Calculated properties

Q: What does HSE06 give for CuCdO2 in P2/c (remark: the magnetic order is undecided)?
A: The total magnetic moment per formula unit is 0.00 μB.

Q: What does r2SCAN+rVV10 give for YAgSe2 in P212121?
A: The net moment per formula unit is 0.00 μB.

Task: estimate the r2SCAN+U result for CsV2P5O16 in Pc (remark: the magnetic order is undecided).
Answer: total spin moment 4.00 μB/formula unit

Q: What does r2SCAN+rVV10 give for Na2Sr3PaSe6 in C2/m, no. 12?
A: The total spin moment is 1.00 μB/formula unit.

Q: What does r2SCAN+rVV10 give for Cu3AlAs2 in C2/m, no. 12?
A: The net magnetic moment is 0.00 μB per formula unit.

Q: What does r2SCAN+rVV10 give for Ga2GeTe in I-42d, no. 122?
A: The magnetic moment is 0.00 μB per formula unit.

Q: What does HSE06 give for Ru3Co3CuNi in Pmm2 (remark: another spin order may be lower)?
A: The total magnetic moment is 8.81 μB per formula unit.

Q: What does r²SCAN give for MgPdSn in P4/nmm, no. 129?
A: The magnetic moment is 0.00 μB per formula unit.

Task: estimate the HSE06 result for Fe2Pt2Pd5 in C2/m, no. 12.
Answer: total spin moment 9.16 μB per formula unit

Task: estimate the r²SCAN result for La2CuPaO6 in P63/mmc.
Answer: net moment per formula unit 0.00 μB

Task: estimate the optB88-vdW result for MnCoIrSn in Pmmm (remark: another spin order may be lower).
Answer: total spin moment 4.55 μB per formula unit

Task: estimate the PBE+U result for Rb2MnV2O7 in P-421m, no. 113 (remark: another spin order may be lower).
Answer: magnetic moment 5.00 μB/formula unit